Calculated properties

Q: What does r2SCAN meta-GGA give for BaRhGe3 [I4mm, #107]?
A: The density is 7.17 g/cm³, the energy above competing phases is 10 meV/atom, the cohesive energy is 4.41 eV/atom and the states at Fermi level is 0.35 per eV per atom.

Q: What does r2SCAN meta-GGA give for Cs3Au3SbP [R3m, #160]?
A: The density is 6.67 g/cm³, the energy above competing phases is -72 meV/atom and the cohesive energy is 2.88 eV/atom.

Task: estimate the r²SCAN+U result for Mn2TaMoO6 [R3, #146].
Answer: density 6.86 g/cm³ and energy above competing phases 6 meV/atom

Q: What does r2SCAN meta-GGA give for KNaS [Pnma, #62]?
A: The density is 2.09 g/cm³, the energy above competing phases is -27 meV/atom and the cohesive energy is 2.92 eV/atom.

Q: What does r2SCAN meta-GGA give for CsBaF3 [R-3]?
A: The density is 4.14 g/cm³, the energy above competing phases is 79 meV/atom and the cohesive energy is 4.65 eV/atom.

Experiment gives Te2Cl (Pnma) a density of 5.08 g/cm³ (single crystal, X-ray density, X-ray diffraction).
Q: What does r2SCAN meta-GGA give for Te2Cl [C2/m]?
A: The density is 4.68 g/cm³, the energy above competing phases is 33 meV/atom and the cohesive energy is 2.23 eV/atom.

Q: What does r²SCAN+D4 give for antimony(III) oxide fluoride [Ama2, #40]?
A: The density is 5.24 g/cm³.

Q: What does r²SCAN+U give for Li3MnOF3 [P4/mmm, #123]?
A: The density is 3.38 g/cm³ and the energy above competing phases is 39 meV/atom.

Q: What does r2SCAN meta-GGA give for LaIr3Ge2 [P6/mmm, #191]?
A: The density is 13.46 g/cm³, the energy above competing phases is 0 meV/atom, the cohesive energy is 6.23 eV/atom and the states at Fermi level is 0.22 per eV per atom.

Task: estimate the r2SCAN meta-GGA result for skutterudite CeFe4P12.
Answer: density 5.22 g/cm³, energy above competing phases -42 meV/atom and cohesive energy 4.32 eV/atom

Task: estimate the r2SCAN meta-GGA result for KLaMgMoO6 [P21/m, #11].
Answer: density 5.28 g/cm³, energy above competing phases 9 meV/atom and cohesive energy 5.73 eV/atom

Q: What does r²SCAN+rVV10 give for RbFeF3 [C2/m, #12]?
A: The density is 4.47 g/cm³, the energy above competing phases is 31 meV/atom and the cohesive energy is 4.37 eV/atom.